First-principles data

With r2SCAN+rVV10, we obtain for CdCr2Te3 in I-4m2 a net magnetic moment μ of 1.3 Bohr magnetons per atom.
Measurements on TlNiF3 (6H, P63/mmc) find a saturation moment per atom of 0.084 μB (77 K). With v2-sregTM, we obtain for cubic perovskite TlNiF3 a net magnetic moment μ of 0.0 Bohr magnetons per atom.
Calculations on Y2ScGe2 in P4/mbm, No. 127 with optB86b-vdW yield a net magnetic moment μ of 0.0 Bohr magnetons per atom.
With r2SCAN+rVV10, we obtain for Cs2HgSiTe4 in P2/c, No. 13 a net magnetic moment μ of 0.0 Bohr magnetons per atom.
With r²SCAN, we obtain for CdGa2SiP4 in I-4, No. 82 a net magnetic moment μ of 0.0 Bohr magnetons per atom.
With r2SCAN+U+rVV10, we obtain for HgVCl3 in P-1 a net magnetic moment μ of 0.5 Bohr magnetons per atom.
Calculations on Ni8P in I4/mmm, No. 139 with HSE yield a net magnetic moment μ of 0.6 Bohr magnetons per atom.
Calculations on Ta2Fe3Co in P63/mmc, No. 194 with r²SCAN yield a net magnetic moment μ of 1.4 Bohr magnetons per atom.